Simulation summary

Within r²SCAN, trigonal CoRu2 (space group No. 164) is found to have a unit cell volume (Z = 6) of 229.5 Å³ and a volume per atom of 12.75 Å³.
tetragonal MoZnSb (space group No. 107) was studied in r²SCAN, where its cell volume equals 102.4 Å³, its number of atoms in the cell equals 6 and its volume per atom equals 17.06 Å³.
Within r²SCAN, orthorhombic EuPdGa (space group No. 62) is found to have a unit cell volume of 252.4 Å³ and a number of atoms in the cell of 12.
monoclinic Li2SiTe3 (space group No. 9) was studied in r²SCAN, where its conventional cell volume equals 715.5 Å³ and its number of atoms in the cell equals 24.
Within GGA-PBEsol, SbS2 (space group C2/c) is found to have a unit cell volume (24 atoms) of 556.0 Å³.
monoclinic Cs12PbHg11Sb12Se36 (space group No. 8) was studied in HSE, where its cell volume equals 5044 Å³ and its number of formula units Z equals 2.
Within HSE, monoclinic Al4Se3O2 (space group No. 12) is found to have a unit cell volume (18 atoms) of 291.3 Å³.
Within r²SCAN, orthorhombic RuZn5 (space group No. 65) is found to have a unit-cell volume of 164.0 Å³ and a number of formula units Z of 2.